First-principles data

Within r2SCANh, TiSi26C27 (F-43m) is found to have a conventional cell volume (216 atoms) of 2242 Å³.

Within r2SCAN meta-GGA, Ti3N2 (R-3c) is found to have a conventional cell volume (hexagonal axes) of 333.7 Å³ and a number of formula units Z of 6.

LaRhNiSnSb (P4/nmm) was studied in DFT (PBEsol), where its conventional cell volume (10 atoms) equals 201.1 Å³.

Within r2SCAN meta-GGA, Hf2Au2Zn15 (R-3m) is found to have a conventional cell volume (hexagonal axes) of 852.1 Å³ and a number of formula units Z of 3.